orthorhombic BiTaO₄ in Pnc2 | r2SCAN shifted to the HSE06 gap | lowest photon energy with direct absorption coefficient α_dir ≥ 1 μm⁻¹ 4.65 eV | calculated excess of the optical onset over the energy gap 0.17 eV | lowest photon energy with direct absorption coefficient α_dir ≥ 10 μm⁻¹ 4.72 eV | α_dir(589 nm) 0.00 per μm | ideal PCE at 0.5 μm absorber thickness (direct transitions only) 0.0 %
monoclinic BaSi₇N₁₀ in Pc, nitrogen monovacancy, site 2a at 0.22 0.16 0.34, in the growth that favours it most | r2SCAN with HSE06 band edges (remark: further charges may be stable) | formation energy in the -3 charge state with the Fermi level at the valence band maximum 16.25 eV
C8H32Mg2N2O24 in P-1 | HSE06 hybrid DFT | calculated direct gap Eg^dir 4.36 eV | calculated Eg^SOC 4.31 eV
monoclinic Tl₃ErBr₆ in C2 | r2SCAN+rVV10 | b-axis hole effective mass 0.74 m0 | hole effective mass at 4° from the normal to the bc plane 1.2 m0 | valence-band hole effective mass at an angle of 4° to c 3.3 m0
Ge2SiF8 in C2/m | r2SCAN+rVV10 | D_calc 3.39 g/cm^3
triclinic BaAu₂GeSeS₃ in P1, hole transport | r2SCAN + spin-orbit coupling (remark: The undoped crystal's own electrons and holes change the coefficient by 10 μV/K or more up to 10¹⁸ per cm³ at 900 K, and the second set's often at heavier doping and lower temperature too. Those values hang on the gap, and on giving electrons and holes the same relaxation time. r2SCAN usually makes a gap too narrow. HSE06 gives these bands a gap of 1.44 eV) | maximum S²σ/τ at 300 K 3.7 ×10¹⁰ W/(m K² s) | maximum S²σ/τ at 600 K 9.6 ×10¹⁰ W/(m K² s) | maximum S²σ/τ at 900 K 16 ×10¹⁰ W/(m K² s)
tetragonal SrTiN₂ in P4/nmm, nitrogen self-interstitial, in the growth that favours it most | r2SCAN with HSE06 band edges | formation energy in the +1 charge state with the Fermi level at the valence band maximum 1.68 eV | formation energy in the 0 charge state with the Fermi level at the valence band maximum 2.50 eV | formation energy in the -1 charge state with the Fermi level at the valence band maximum 4.47 eV
monoclinic Pb₂Cu(BO₃)₂ in P2₁/c | r2SCAN meta-GGA | Cu-site μ_spin magnitude (incl. SOC) 0.67 μ_B | net spin moment with SOC 1.00 μB per formula unit
Cu(100) [Fm3̄m]/Sr₃Ti₂O₇(001) [I4/mmm] interface | r2SCAN+rVV10 (remark: this method failed a lab check: work of separation) | W_sep 0.908 J m-2
monoclinic InGaAl₂N₃Sb in Pm, on the lattice of InGaAl2N3As | r2SCAN meta-GGA | minimum optical phonon frequency ω_min at the Γ point (imaginary modes negative) 10.14 cm^-1
CsCl-type CsI in Pm3̄m | DFT (PBEsol) | ΔEf -1.5 eV per atom; vs measured: formation enthalpy -337 kJ/mol (298 K)
hexagonal V₄GaSnN₂ in P6̄m2 | r2SCAN meta-GGA | net magnetic moment μ 0.0 μB per atom